Simulation summary

crystal & symmetry & functional & field gradient Vzz (Pd) [×10²¹ V/m²] & field gradient's asymmetry (Pd) & quadrupole coupling size (Pd) [MHz] & highest NQR line (Pd) [MHz] \\
\hline
Au$_3$PtPd$_4$ & I4/mmm & r²SCAN & 1.79 & 0.20 & 28.6 & 8.50 \\